formula  space group  system  theory  remark  result
As₄Te₃  R3̄m  -  mTASK  -  DOS near E_F (about ±0.2 eV) 0.070 states/eV per atom
HfPd6Ga  P4/mmm  -  PBEsol+DMFT at 600 K with a fixed double counting  -  proportion of states on the magnetic ions at the poorer edge of the DMFT band gap, defined as 0 if the gap is absent or set by a broad band 0.00 %
ordered BeZnS₀.₅Te₁.₅  Pmm2  pressure: 2 GPa  PBEsol+U  -  hole effective mass (harmonic mean over directions) 0.297 m₀; median photon energy of the optical transitions 5.141 eV
ordered LiTaSe₁.₅S₀.₅  P3m1  -  DFT (PBEsol)  -  E_f -1.12 eV per atom
MoYGe₃  P6₃/mmc  -  r2SCAN meta-GGA  -  E_f -0.36 eV per atom
Ta₇YO₁₉ (101̄0) surface  P6̄c2  -  r2SCAN meta-GGA  -  surface energy σ 1.21 J/m2
Sc₃Se₂  R3̄m  -  r2SCAN meta-GGA  -  theoretical density 4.45 g cm⁻³
PdRbCsSe₂  Imm2  -  r2SCAN+rVV10  -  magnitude of e²qQ/h at the Rb site 14.3 MHz; highest Rb NQR frequency 7.56 MHz; principal EFG component V_zz at the Se site -21.7 ×10²¹ V/m²; Se quadrupolar asymmetry parameter η_Q 0.19
SrGeS₂  Pmc2₁  600 K  r2SCAN meta-GGA  -  phonon thermal conductivity along the a axis 1.5 W m-1 K-1; b-axis lattice thermal conductivity 1.1 W m-1 K-1; κ_lat (c axis) 1.0 W m-1 K-1
Zn3P2S8  P-4n2  In on Zn's site, site 4h at 0 0.5 0.02, in the growth that favours it most  r2SCAN with HSE06 band edges  further charges may be stable  midgap formation energy 1.12 eV
amorphous Au₂₂Ni₆₁P₁₇  -  -  r2SCAN meta-GGA  a learned potential made the glass; the alloy has partly unmixed; this method failed its lab check  total thermal conductivity at room temperature 7.03 W m-1 K-1; electronic thermal conductivity at room temperature 6.48 W m-1 K-1; lattice thermal conductivity at room temperature 0.55 W m-1 K-1
Pt5Ni  P4/mmm  -  EAM (force field)  -  mean atomic volume 14.2 Å^3/atom
MgAs₄  P4₁2₁2  -  r2SCAN meta-GGA  -  bulk/shear modulus ratio 1.61; speed of sound (longitudinal) 4.43 km s⁻¹; v_t 2.58 km s⁻¹; mean sound velocity v_m 2.87 km s⁻¹; Debye temperature (Θ_D) 298 K; κ_L,min 0.65 W m-1 K-1
KFe₃H₂As₄O₁₆  C2/c  -  r2SCAN+U  -  E_f -1.56 eV per atom
2H-SnS2  P-3m1  at 600 K  r2SCAN+rVV10  -  size of cubic forces relative to harmonic forces in per cent for classical thermal motion 22; percentage contribution of four-phonon processes to the scattering of heat-carrying phonons 8; coherence contribution to lattice thermal conductivity in percent 2
C₁₁H₁₄O₃S₂  P2₁  -  r2SCAN+rVV10  -  incompressibility 12 GPa